Calculations on Ni3MoO4(TeO3)2 (space group P212121) with r²SCAN+U yield a shear modulus of 32.7 GPa, a Young's modulus of 81.7 GPa, a Poisson ratio of 0.25, a density of 5.11 g/cm³, a hydrostatic bulk modulus of 52.2 GPa and a universal anisotropy index of 0.35.
Calculations on CaF2(110) [Fm-3m] deposited on BiAlO3(11-20) [R3c] with r²SCAN+rVV10 yield a shortest distance across of 2.23 Å.
Calculations on Lu3CuO6 (space group P-1) with SevenNet-l3i5 (machine-learned potential) yield a lowest optical phonon at the zone centre (negative if imaginary) of 88.90 cm⁻¹.
With vdW-DF, we obtain for V2ZrS3Se3 (space group P3m1, No. 156) a magnetic moment of 0.24 μB/atom.
With r²SCAN, we obtain for Pb5Rh4 (space group Fmmm, No. 69) a width of hyperbolic range of 0.00 eV and a mean interband ε2 from 800 to 2500 nm of 45.
With r²SCAN + spin-orbit coupling, we obtain for p-type transport in Al2MgSi2 (space group P-3m1, No. 164) (remark: The undoped crystal's own electrons and holes change the coefficient by 10 μV/K or more up to 10²¹ per cm³ at 300 K, up to 10²¹ at 600 K and up to 10²¹ at 900 K, and the second set's often at heavier doping and lower temperature too. Those values, of which some even have their sign reversed, hang on the overlap, and on giving electrons and holes the same relaxation time. r2SCAN can close a real gap. HSE06 gives these bands no gap) a Seebeck coefficient at 300 K (doping 1e+18 per cm³) of -16 μV/K, a Seebeck coefficient at 300 K (doping 1e+19 per cm³) of -15 μV/K, a Seebeck coefficient at 300 K (doping 1e+20 per cm³) of -13 μV/K and a Seebeck coefficient at 300 K (doping 1e+21 per cm³) of 15 μV/K.
With optPBE-vdW, we obtain for NbYO4 (space group C2/m, No. 12) an energy relative to the I41/a structure of 105.2 meV/atom.
Calculations on IrRhTiGe (space group I-4m2, No. 119) with r²SCAN yield an interband ε2 (3 eV) of 30 and an interband ε2 (5 eV) of 10.
Calculations on Cs2CmF6 (space group P-3m1, No. 164) with r²SCAN yield an energy above hull of 3 meV/atom, a cohesive energy of 4.48 eV/atom, a density of 5.62 g/cm³, a net moment of 6 μB per formula unit and a formation energy with spin-orbit coupling of -3.356 eV/atom.
With r²SCAN, we obtain for Rh2BaGeP (space group I4mm, No. 107) a states at the Fermi level per eV per atom of its element (Ba 5d) of 0.48, a states at the Fermi level per eV per atom of its element (Rh 4d) of 0.34, a states at the Fermi level per eV per atom of its element (Ge 4s) of 0.028, a states at the Fermi level per eV per atom of its element (Ge 4p) of 0.30 and a states at the Fermi level per eV per atom of its element (P 3p) of 0.25.
With r²SCAN, we obtain for TiIrGa5 (space group P4/mmm) a volume of 16.2 Å³/atom.
With r²SCAN+U, of the electrons alone, at long wavelengths, we obtain for VAlO4 (space group C2/m, No. 12) a birefringence of 0.293 and a refractive index of 2.170.
With HSE06, we obtain for a SnRhTa(331) slab (space group F-43m, No. 216) (Sn-terminated, with Rh beneath, from the bulk band edges) a surface ionization energy of 4.94 eV.
With r²SCAN+U shifted to the HSE06 gap, we obtain for MnZnF4 (space group Cc, No. 9) a refractive index at long wavelengths of 1.53, an electronic permittivity of 2.35, a refractive index at 589 nm of 1.55, a birefringence at long wavelengths of 0.015, a birefringence at 589 nm of 0.016 and a Abbe number of 72.
With r²SCAN0, we obtain for BiPS4 (space group Ibca, No. 73) a formation energy of -0.38 eV/atom.
Calculations on Ca2PCl (space group C2/c, No. 15) with r²SCAN+rVV10 yield an energy above hull of 0.0 meV/atom, a cohesive energy of 4.30 eV/atom and a density of 2.46 g/cm³.
With PBEsol + spin-orbit coupling, we obtain for BiNiSe (space group P213) a plasma energy of 2.8 eV, a root mean square Fermi speed of 0.32 ×10⁶ m/s, a coupling weighted logarithmic mean phonon energy of 14 meV, a coupling weighted root mean square phonon energy of 16 meV, a lambda times mean square phonon energy of 85 meV² and a phonon energy below which half of lambda lies of 15 meV.
With r²SCAN+U+rVV10 shifted to the HSE06 gap, we obtain for KSn2VCl8 (space group P-1) a refractive index at 589 nm (at 49° from a) of 1.97, a refractive index at 589 nm (at 23° from c) of 2.01 and a refractive index at 589 nm (at 36° from b) of 2.07.
With HISS, we obtain for ordered Ba0.5Sr0.5PbO3 (space group Imm2, No. 44) a lowest optical phonon at the zone centre (negative if imaginary) of -47.09 cm⁻¹.
With HSE06+D3(BJ), we obtain for TaWS2Se2 (space group P-6m2, No. 187) a volume of 18.6 Å³/atom.
Calculations on Ni5P6TeO24 (space group R3, No. 146) with r²SCAN+U yield a shear modulus of 54.1 GPa, a Young's modulus of 140 GPa, a Poisson ratio of 0.30, a density of 3.85 g/cm³, a hydrostatic bulk modulus of 116 GPa and a universal anisotropy index of 0.04.
Calculations on NiF4 (space group C2/m) with r²SCAN+U+rVV10 yield an electron mass (at 14° from c) of 1.4 m_e, an electron mass (along b) of 3.8 m_e and an electron mass (at 14° from the normal to the bc plane) of 5.1 m_e.
With r²SCAN+rVV10, we obtain for AgO2F (space group Cmcm, No. 63) an electron density of states mass of 7.4 m_e, an effective density of conduction states at 300 K of 5.1e+20 per cm³, a distance to the next conduction band of its spin of 0.02 eV, a hole mass of 4.7 m_e, a hole density of states mass of 15 m_e and an effective density of valence states at 300 K of 1.5e+21 per cm³.
With r²SCAN, we obtain for Rh3Ba4C5 (space group C2/m, No. 12) a density of 5.95 g/cm³, an energy above competing phases of -19 meV/atom, a cohesive energy of 5.41 eV/atom and a states at Fermi level of 0.37 per eV per atom.